[r2SCAN+rVV10] trigonal SrCaN (P3m1): stiffness matrix element C11 = 89.8 GPa, stiffness matrix element C12 = 26.3 GPa, stiffness matrix element C13 = 4.4 GPa, stiffness matrix element C33 = 55.4 GPa, stiffness matrix element C44 = 1.6 GPa, stiffness matrix element C14 = 1.2 GPa
[PET-OMAD-S (machine-learned potential)] NaIn3P2S2 (P-4m2): E_form = -0.52 eV atom⁻¹
[DFT (r2SCAN)] orthorhombic Fe3Pd13 (Amm2): worst-axis resistivity scaling figure of merit ρ0 × λ = 13.8 ×10⁻¹⁶ Ω m², transport spin polarization = 51 %
[DFT (r2SCAN)] tetragonal LuNi4P2 (P4_2/mnm): stiffness matrix element C11 = 267 GPa, stiffness matrix element C12 = 135 GPa, stiffness matrix element C13 = 149 GPa, stiffness matrix element C33 = 301 GPa, stiffness matrix element C44 = 102 GPa, stiffness matrix element C66 = 91.4 GPa
[PBEsol+U] wurtzite ZnSe (P6_3mc): wavenumber of the lowest-lying optical phonon at the Brillouin zone centre (negative if imaginary) = 51.70 cm⁻¹, direction-averaged optical dielectric constant = 7.048, orientationally averaged refractive index in the long-wavelength limit = 2.655; vs expt.: ZnSe (F-43m): refractive index 2.4 (at 2500 nm); ZnSe (phase not stated): electronic permittivity 5.9 (optical dielectric constant)
[DFT (r2SCAN)] rhombohedral Sr3CaRh8 (R3m): net magnetization = 0.12 T, DOS spin polarization at EF = -33 %
[hybrid DFT (HSE06)] HfZrO4 (Pc), Y_Zr-W_Hf complex, modeled as an ordered alloy (remark: some electrons of W_Hf–Y_Zr(-5) may be the host's own): magnetic moment (q = -5) = 0 μ_B
[DFT (r2SCAN)] K3BS3 (P21/c): E_form = -1.23 eV atom⁻¹